Simulation summary

GGA-PBEsol run on NbWGe2Si2 [P4mm, No. 99], neutral vacancy on the germanium sublattice (V_Ge) (next to 4 Ge, 1 Nb, 1 Si and 4 W), 24-atom simulation cell, with respect to the elemental phases finished: formation energy = 2.6 eV
HSE run on AcAgOS [P4/nmm] finished: lowest optical phonon at the zone centre (negative if imaginary) = 39.32 cm⁻¹
r²SCAN run on Pd5Pt6In [Immm, No. 71] finished: plasma frequency = 4.54 eV, rms Fermi velocity = 3.02 ×10⁵ m/s, resistivity times mean free path = 8.73 ×10⁻¹⁶ Ω m², lowest plasma frequency = 4.33 eV, highest plasma frequency = 4.92 eV, resistivity times mean free path along best axis = 7.70 ×10⁻¹⁶ Ω m²
DFT-LDA run on TlBi [P63/mmc, No. 194] finished: density = 11.89 g/cm³, energy above competing phases = 49 meV/atom, states at Fermi level = 0.47 per eV per atom